Computed values

| formula | symmetry | theory | cell volume V [Å³] | number of atoms in the cell | volume per atom [Å³] |
|---|---|---|---|---|---|
| YPt | Cmcm | r2SCAN meta-GGA | 177.0 | 8 | 22.12 |
| TiZrPb<sub>2</sub>O<sub>6</sub> | Pmm2 | DFT (PBEsol) | 138.0 | 10 | 13.80 |